Calculated properties

BaCaAg2 (P4/mmm)
functional: r2SCAN
mean Bader charge (Ba): 1.09 e
mean Bader charge (Ca): 1.35 e
mean Bader charge (Ag): -1.22 e

lanthanum copper oxytelluride (No. 129)
functional: r2SCAN shifted to the HSE06 gap
theoretical onset above band gap: 0.19 eV
onset of direct absorption at 10 per μm: 3.24 eV
direct absorption at 589 nm: 0.00 per μm
efficiency of an ideal solar cell 0.5 μm thick by direct absorption: 13.5 %

amorphous Sn-In-O (cation ratio Sn:In = 58:42)
functional: r2SCAN+rVV10
remark: a learned potential made the glass; this method failed its lab check; its conductivities tend to be low
Allen-Feldman thermal conductivity (100 K): 0.434 W/(m K)
Allen-Feldman thermal conductivity (150 K): 0.572 W/(m K)
Allen-Feldman thermal conductivity (200 K): 0.668 W/(m K)
Allen-Feldman thermal conductivity (250 K): 0.735 W/(m K)
Allen-Feldman thermal conductivity (400 K): 0.840 W/(m K)
Allen-Feldman thermal conductivity (500 K): 0.871 W/(m K)

CoSb on amorphous ZrO2
functional: r2SCAN with HSE06 band edges
remark: a learned potential made the glass; doubtful
hole barrier: 3.218 eV